First-principles data

Within r²SCAN+U, AgMn₃O₈ (C2/m) (300 K) is found to have a lattice contribution to the thermal conductivity of 4.3 W/m-K, a lattice thermal conductivity without isotope scattering of 4.3 W/m-K, a lattice thermal conductivity at a crystallite size of 100 nm of 3.3 W/m-K, a phononic thermal diffusivity of 1.7 mm²/s, a C_V of 2.52 MJ/(m³ K) and a heat-capacity-weighted anharmonic linewidth-to-frequency ratio in percent of 2.9.

KNaZnH₄ (P2₁/m) was studied in r²SCAN shifted to the HSE06 gap, where its energy at which direct absorption first reaches 1 per micrometre equals 5.48 eV, its theoretical energy difference ΔE (absorption onset minus band gap) equals 0.26 eV, its energy at which direct absorption first reaches 10 per micrometre equals 5.73 eV, its direct optical absorption coefficient α at λ = 589 nm equals 0.00 per μm and its η_max of an ideal 0.5 μm thick solar cell (direct transitions only) equals 0.0 %.

SnNbTe₂ (P6̄m2) was studied in r²SCAN+rVV10, where its intraband plasma frequency equals 3.31 eV, its root-mean-square Fermi velocity equals 4.27 ×10⁵ m/s, its product of resistivity and mean free path equals 24.2 ×10⁻¹⁶ Ω m², its minimum plasma frequency equals 1.50 eV, its maximum Drude plasma frequency equals 3.92 eV and its ρ_0λ along the best axis equals 18.0 ×10⁻¹⁶ Ω m².

the Sb₂S₃(101) (Pnma)/PbTiO₃(100) (P4mm) heterojunction was studied in r²SCAN+rVV10 with HSE06 band edges, where its valence band step from PbTiO₃ to Sb₂S₃ equals 1.01 eV and its conduction band step from PbTiO₃ to Sb₂S₃ equals -0.0580 eV.

NiAu₂(NH₃)₂(CN)₄ (C2/c) was studied in r²SCAN+rVV10, where its vib. free energy (50 K) equals 164 meV per atom, its vib. free energy (100 K) equals 162 meV per atom, its vib. free energy (200 K) equals 151 meV per atom, its vib. free energy (298 K) equals 134 meV per atom, its vib. free energy (600 K) equals 53 meV per atom and its vib. free energy (1000 K) equals -98 meV per atom.

W3Fe (Cmmm) was studied in r2SCAN, where its magnetization M equals 0.0 μB per atom.

α-Na₂UO₄ (applied [010]–[100] shear of +1.5%) was studied in HSE06, where its theoretical band gap equals 3.9 eV.

MgTiCu₂ (Fm3̄m) was studied in r2SCAN, where its CIELAB lightness equals 74, its CIELAB a* equals 2, its colour coordinate b* equals 9 and its CIELAB chroma C* equals 10.

Mg₅Zr₄ (I4/mmm) was studied in SevenNet-l3i5 (machine-learned potential) (remark: without LO-TO splitting), where its maximum zone-center phonon frequency (no LO-TO splitting) equals 245 cm-1.

Within r²SCAN+rVV10, C₇H₇NO₃S (P1̄) is found to have a rigidity modulus of 6.5 GPa, a Young's modulus of elasticity of 17.0 GPa, a Poisson's ratio ν of 0.31, a mass density of 1.68 g/cc, a modulus of hydrostatic compression of 13.7 GPa and a universal anisotropic index of 3.4.

Rb2MgI4 (I4/mmm) was studied in BLYP, where its bulk elastic modulus equals 10 GPa.

Within r2SCAN, amorphous In40Al26Sn21Zn13 oxide (remark: a learned potential made the glass) is found to have a dielectric constant κ (static) of 13.883.

P-type conduction in MgGaAlTeSe₃ (P1) was studied in HSE06 with spin–orbit coupling, where its 600 K Seebeck coefficient when doped to 1e+18 carriers per cubic centimeter equals 704 uV/K, its 600 K Seebeck coefficient when doped to 1e+19 carriers per cubic centimeter equals 506 uV/K, its 600 K Seebeck coefficient when doped to 1e+20 carriers per cubic centimeter equals 313 uV/K and its 600 K Seebeck coefficient when doped to 1e+21 carriers per cubic centimeter equals 137 uV/K.

Within r²SCAN with spin–orbit coupling, FeRuPtGa (F4̄3m) is found to have a m_L(Fe) with spins along the a direction of 0.031 μ_B, a m_L(Ru) with spins along the a direction of -0.004 μ_B and a m_L(Pt) with spins along the a direction of 0.062 μ_B.

ScHfNb₂C₄ (R3m) was studied in r2SCAN, where its first-neighbor distance r(Nb–C) equals 2.22 Å, its first-neighbor distance r(Hf–C) equals 2.24 Å and its first-neighbor distance r(Sc–C) equals 2.32 Å.

Within r2SCAN, HfRuIrZn (F-43m) is found to have a real relative permittivity (n² − k²) at 633 nm of -0.27 and an ε″(633 nm) of 23.

Within r2SCAN, La₃Cu₄As₄O₂ (I4/mmm) is found to have a real relative permittivity (n² − k²) at 633 nm of 20 and an ε″(633 nm) of 21.

Within r²SCAN+U+rVV10, CsCdMnCl₆ (C2) is found to have a ΔH_f of -1.5 eV atom⁻¹.

Within r²SCAN+rVV10, NiH₃IO₆·6H₂O (Pc) is found to have a CBM effective mass of 0.85 m0.

gray tin (Sn) (biaxially strained by +2.4% in the (001) plane) was studied in TM, where its density of states within about 0.2 eV of the Fermi energy equals 0.055 states/eV per atom, its E_strain equals 5.758 meV per atom and its average in-plane stress (tensile positive) equals 1.120 GPa.

Within r2SCAN, LaCuPO (P4/nmm) is found to have an ε_2^inter(3 eV) of 3.8 and an ε_2^inter(5 eV) of 5.0.

Within r²SCAN+rVV10, C₈H₁₂N₁₂ (P2₁/c) is found to have an avg. Bader vol. (C) of 8.5 Å^3, an avg. Bader vol. (H) of 6.3 Å^3 and an avg. Bader vol. (N) of 13.1 Å^3.

Ag₂HgSiS₃Se (Cm) was studied in SOGGA, where its lowest zone-center optical phonon frequency (negative if imaginary) equals 17.60 cm-1.

ordered In₀.₅Al₀.₅I₂ (P2₁/m) was studied in r²SCAN+rVV10, where its CBM effective mass equals 1.50 m0.